Simulation summary

Pd(001)–MgF$_{2}$(100) interface
functional: r2SCAN+rVV10
remark: this method failed a lab check: a work of adhesion's change between two substrates
work of separation: 0.44 J/m²
work of adhesion (at most twice the metal's surface energy): 0.44 J/m²
contact angle: 142 degrees

C10H10N4O6 (space group Fdd2)
functional: r2SCAN+rVV10
mean Bader basin volume (C): 9.8 Å³
mean Bader basin volume (H): 4.5 Å³
mean Bader basin volume (O): 15.8 Å³
mean Bader basin volume (N): 9.4 Å³

ordered Zr$_{0.5}$Ti$_{0.5}$O$_{2}$ (space group I4$_{1}$/a), p-type carriers
functional: HSE06 + SOC
Seebeck coefficient at 600 K (doping 1e+18 per cm³): 779 μV/K
Seebeck coefficient at 600 K (doping 1e+19 per cm³): 581 μV/K
Seebeck coefficient at 600 K (doping 1e+20 per cm³): 385 μV/K
Seebeck coefficient at 600 K (doping 1e+21 per cm³): 205 μV/K

C$_{14}$H$_{13}$BClF$_{2}$N$_{3}$O (space group P-1)
functional: r2SCAN+rVV10
electron density of states mass: 5.0 m_e
effective density of conduction states at 300 K: 2.8e+20 per cm³
distance to the next conduction band: 0.04 eV
hole mass: 3.0 m_e
hole density of states mass: 3.1 m_e
effective density of valence states at 300 K: 1.4e+20 per cm³

Ba$_{2}$Mg$_{5}$Zn$_{4}$ (space group C2/m)
functional: DFT-r2SCAN
plasma frequency: 3.16 eV
rms Fermi velocity: 4.34 ×10⁵ m/s
resistivity times mean free path: 23.7 ×10⁻¹⁶ Ω m²
lowest plasma frequency: 2.68 eV
highest plasma frequency: 3.56 eV
resistivity times mean free path along best axis: 20.4 ×10⁻¹⁶ Ω m²

perovskite RbCaH$_{3}$
functional: GW (G0W0@r2SCAN)
theoretical least direct gap: 6.21 eV
quasiparticle weight at valence top: 0.78
quasiparticle weight at conduction bottom: 0.83
theoretical band gap with spin-orbit coupling: 6.20 eV
theoretical least direct gap with spin-orbit coupling: 6.20 eV

Sr2TeO5 (space group P21/c)
functional: DFT-r2SCAN
formation energy: -2.32 eV per atom

Ba$_{3}$YZr$_{2}$O$_{9}$ (space group P-3m1)
functional: DFT-r2SCAN
mean field temperature: 98 K
Curie Weiss temperature: 98 K
magnon bandwidth: 699 meV

ZrTi$_{2}$In (space group P4/mmm)
functional: DFT-r2SCAN
shear modulus: 30.4 GPa
Young's modulus: 82.6 GPa
Poisson ratio: 0.36
density: 6.32 g/cm³
hydrostatic bulk modulus: 96.4 GPa
universal anisotropy index: 17

tolovkite (IrSbS) (space group P2$_{1}$3), (2 0 1) surface plane
functional: DFT-r2SCAN
surface energy: 1.52 J/m²

Ca$_{6}$AuSb$_{2}$ (space group P-62m)
functional: r2SCAN+rVV10
states at the Fermi level: 0.14 per eV per atom

MnZrBr$_{6}$ (space group P-31c)
functional: r2SCAN+U+rVV10
quadrupole coupling size (Zr): 0.804 MHz
highest NQR line (Zr): 0.241 MHz
field gradient Vzz (Br): -13.1 ×10²¹ V/m²
field gradient's asymmetry (Br): 0.40
quadrupole coupling size (Br): 97.8 MHz
highest NQR line (Br): 50.2 MHz

Mn$_{5}$Ge (space group Cmmm)
functional: r2SCAN+DMFT at 600 K with a fixed double counting
magnetic ions' share of the states at the poorer edge of the gap by DMFT, taken as 0 if there is no gap or a wide band sets it: 0.00 %

BiRhO3 (space group Pnma)
functional: DFT-r2SCAN
rms displacement at 298 K (Bi, a): 0.071 Å
rms displacement at 298 K (Bi, b): 0.093 Å
rms displacement at 298 K (Bi, c): 0.072 Å
rms displacement at 298 K (Rh, a): 0.056 Å
rms displacement at 298 K (Rh, b): 0.054 Å
rms displacement at 298 K (Rh, c): 0.059 Å

SrCaSi (space group P4/nmm)
functional: r2SCAN shifted to the HSE06 gap
refractive index at 589 nm (across c): 3.23
refractive index at 589 nm (along c): 3.26

Y$_{5}$NbN$_{6}$ (space group C2/m)
functional: DFT-r2SCAN
colour CIELAB (L*): 43
colour CIELAB (a*): 7
colour CIELAB (b*): -19
colour CIELAB (C*): 20

CsNaBi$_{3}$ (space group Fmmm)
functional: DFT-r2SCAN
formation energy: -0.29 eV per atom

RbAuThS$_{3}$ (space group Cmcm)
functional: r2SCAN+rVV10
theoretical least direct gap: 2.54 eV
theoretical band gap with spin-orbit coupling: 2.47 eV

Cu$_{3}$Ge (space group Imm2)
functional: DFT-r2SCAN
nearest neighbours (Cu–Cu): 2.54 Å
nearest neighbours (Cu–Ge): 2.54 Å

PbSe2 (space group Pa-3)
functional: HSE06 + SOC
undoped Seebeck coefficient (300 K): -134 μV/K
undoped Seebeck coefficient (600 K): 19 μV/K
undoped Seebeck coefficient (900 K): 128 μV/K

NH4CoPO4·H2O (space group Pmn21)
functional: r2SCAN+U+rVV10
mean Bader basin volume (N): 16.5 Å³
mean Bader basin volume (H): 2.2 Å³
mean Bader basin volume (Co): 9.3 Å³
mean Bader basin volume (P): 2.8 Å³
mean Bader basin volume (O): 14.8 Å³

O (space group P4$_{1}$2$_{1}$2), 2 GPa
functional: rVV10+SOC
magnetic moment: 1.00 μB per atom

NaNdTi$_{2}$O$_{6}$ (space group Pmn2$_{1}$)
functional: HSE06+D3
remark: 4f moments left out
magnetic moment: 0.00 μB per atom

SrPdGa$_{11}$ (space group C2/m)
functional: DFT-r2SCAN
states at the Fermi level: 0.30 per eV per atom

Ge$_{2}$ON$_{2}$(100)/MoSe$_{2}$(0001) interface
functional: r2SCAN+rVV10 with HSE06 band edges
valence offset (film less substrate): -2.19 eV
conduction offset (film less substrate): 0.866 eV

LaBi3Te6 (space group P21/m), interstitial Te
functional: r2SCAN+rVV10 with HSE06 band edges
zero phonon line (hole capture at charge +1): 0.58 eV
relaxation energy (hole capture at charge +1): 0.24 eV
mean phonon energy (hole capture at charge +1): 11 meV
lower bound on the Huang Rhys factor (hole capture at charge +1): 21.1
classical barrier to nonradiative capture (hole capture at charge +1): 0.12 eV
emission peak if radiative (hole capture at charge +1): 0.34 eV

Pr$_{2}$O$_{2}$Te (space group I4/mmm)
functional: DFT-HSE06
electronic permittivity: 6.02
refractive index: 2.45
birefringence: 0.241
reflectance below the gap: 0.177
electronic polarisability: 16.4 Å³ per formula unit

CaNi$_{4}$Ag (space group F-43m)
functional: DFT-r2SCAN
formation energy: -0.01 eV per atom

Ag$_{2}$MgSiSe$_{4}$ (space group I-42m)
functional: r2SCAN+rVV10
volume: 24.8 Å³ per atom

TlAgCrCl6 (space group No. 5)
functional: r2SCAN+U+rVV10
electron density of states mass: 11 m_e
effective density of conduction states at 300 K: 9.7e+20 per cm³
distance to the next conduction band of its spin: 1.69 eV
hole mass: 2.2 m_e
hole density of states mass: 2.5 m_e
effective density of valence states at 300 K: 9.7e+19 per cm³

VTaCB (space group P-6m2), on the lattice of VTaCN
functional: DFT-r2SCAN
density of states within about 0.2 eV of the Fermi level: 0.297 states/eV per atom
mean Fermi velocity: 4.854 10⁵ m/s
Drude plasma energy (mean over directions): 4.193 eV
Drude plasma energy (in the basal plane): 3.386 eV
Drude plasma energy (along c): 5.460 eV
resistivity times mean free path, ρλ (mean over directions): 14.66 10⁻¹⁶ Ω m²

Zr$_{5}$Ti$_{4}$Ir$_{4}$ (space group I4/m)
functional: DFT-r2SCAN
mean Bader charge (Zr): 1.40 e
mean Bader charge (Ti): 1.09 e
mean Bader charge (Ir): -2.82 e